Formula  Space group  Theory  Result
CuAgB2C2  P-3m1  DFT (PBEsol)  volume of the conventional unit cell (Z = 1) 57.91 Å³; volume per atom 9.652 Å³
RbHg5Cl11  C2/m  r2SCAN+D3  volume of the conventional unit cell (34 atoms) 935.0 Å³
ordered Mo0.5W0.5O3  P-1  DFT (r2SCAN)  cell volume 211.4 Å³; number of atoms in the cell 16
CdZnS2  P3m1  MACE-MPA-0+D3(BJ) (machine-learned potential)  cell volume V 89.05 Å³; number of formula units Z 1